DFT results

compound; symmetry; case; theory; computed electronic band gap [eV]
RbSbB2O6; Pmn2_1, No. 31; -; HSE06; 4.84
ordered Sc0.5Al0.25Ga0.25N; Cm, No. 8; 1/1 SL; PBE; 1.00